Computed values

[DFT-r2SCAN] Ta4InGaC2 (P-6m2, #187): bulk modulus = 199 GPa
[DFT-PBEsol] TaMn2Ga (P4/mmm, #123) (remark: doubtful): magnetocrystalline anisotropy per volume (positive for an easy axis) = 3.890 MJ/m³
[DFT-r2SCAN] Mg2Al3Ge (R-3m, #166): volume = 18.3 Å³/atom
[DFT-PBEsol] CaGa3 (Pm-3m, #221): volume = 19.3 Å³/atom
[DFT (LDA)] MgCd2S3 (I-4m2, #119): calculated smallest direct gap = 1.603 eV
[DFT-r2SCAN] KLiBeS2 (I-4m2): energy above hull = 45 meV/atom, cohesive energy = 3.76 eV/atom, density = 2.17 g/cm³
[DFT-r2SCAN] γ-P3N5: energy above hull = 88 meV/atom, cohesive energy = 4.60 eV/atom, density = 3.61 g/cm³ [observed: density 3.65 g/cm³ (γ)]
[DFT (LDA)] CaWSe4 (I41/a) (remark: doubtful: it includes the strain energy of another functional's geometry): formation energy = -0.61 eV/atom
[PET-MAD-S 1.6 (machine-learned potential)] Nb2Ru (I4/mmm, #139): volume = 16.6 Å³/atom
[DFT-r2SCAN] BeCP2 (I-42d, #122): shear modulus = 124 GPa, Young's modulus = 287 GPa
[DFT-r2SCAN] CaInAl (P-6m2, #187): unscreened plasma energy of free electrons = 5.64 eV, least unscreened plasma energy over polarisations = 4.93 eV, lowest plasmon = 12.24 eV, plasmonic quality −ε1/ε2 at 633 nm = 0.30, sunlight absorbed by an opaque piece = 37 %, daylight through a 10 nm film = 23 %
[DFT-r2SCAN] Cu2AgGa (Pmmn, #59): states at the Fermi level = 0.30 per eV per atom
[r2SCAN+rVV10] Tl3Mg2UTe6 (C2/m): energy above hull = 17 meV/atom, cohesive energy = 3.37 eV/atom, density = 7.17 g/cm³, formation energy with spin-orbit coupling = -0.702 eV/atom
[DFT-r2SCAN] La2MgCo2 (P4/mbm, #127): volume = 24.0 Å³/atom
[r2SCAN+rVV10] ScInGeBr6 (P312, #149): energy above hull = 121 meV/atom, cohesive energy = 3.40 eV/atom, density = 4.02 g/cm³
[N12-SX] CsRbZnFeH6 (P3m1, #156): calculated smallest direct gap = 3.931 eV
[DFT-r2SCAN] ScZrGa (P63/mmc, #194): field gradient Vzz (Sc) = 2.28 ×10²¹ V/m², field gradient's asymmetry (Sc) = 0.02, quadrupole coupling size (Sc) = 12.1 MHz, highest NQR line (Sc) = 2.60 MHz, field gradient Vzz (Zr) = -2.67 ×10²¹ V/m², field gradient's asymmetry (Zr) = 0.08
[DFT-HSE06] LiNbO3-type LiTaO3, oxygen vacancy defect (v_O) (remark: further charges may be stable): zero phonon line (hole capture at charge +1) = 4.34 eV, relaxation energy (hole capture at charge +1) = 1.22 eV, mean phonon energy (hole capture at charge +1) = 59 meV, lower bound on the Huang Rhys factor (hole capture at charge +1) = 20.5, classical barrier to nonradiative capture (hole capture at charge +1) = 2.01 eV, emission peak if radiative (hole capture at charge +1) = 3.13 eV
[r2SCAN shifted to the HSE06 gap] Ag2BiF5 (Pnma, #62): refractive index at long wavelengths = 1.81, electronic permittivity = 3.27, refractive index at 589 nm = 1.84, birefringence at long wavelengths = 0.012, birefringence at 589 nm = 0.014, Abbe number = 37
[DFT-HSE06] EuCuTeF (P4/nmm): calculated band gap = 2.24 eV
[r2SCAN shifted to the HSE06 gap] Ba2CeGeO6 (Fm-3m, #225): onset of direct absorption at 10 per μm = 4.18 eV, direct absorption at 589 nm = 0.00 per μm, efficiency of an ideal solar cell 0.5 μm thick by direct absorption = 0.0 %
[r2SCAN+U+rVV10] CuN4O10 (P21/m, #11): field gradient Vzz (Cu) = -14.9 ×10²¹ V/m², field gradient's asymmetry (Cu) = 0.05, quadrupole coupling size (Cu) = 79.3 MHz, highest NQR line (Cu) = 39.6 MHz
[DFT-r2SCAN] Er2Pd2In (P4/mbm), (110) surface, ending in half a plane of In over Er: surface energy = 1.41 J/m2
[r2SCAN with HSE06 band edges] Ta4Co5As5 (I-4, #82), tin dopant on an arsenic site (Sn_As), site 8g at 0.09 0.21 0.75 (remark: further charges may be stable): emission width at 300 K (hole capture at charge -1) = 0.28 eV